Calculated properties

DFT (r2SCAN) gives Cu2ZnSiTe3S (space group Cm) a unit cell volume of 386.7 Å³, a number of formula units Z of 2 and a volume per atom of 24.17 Å³.
PET-OMat-S (machine-learned potential) predicts that In4As2NSb (space group Pm) has a unit cell volume of 216.7 Å³ and a number of formula units Z of 1.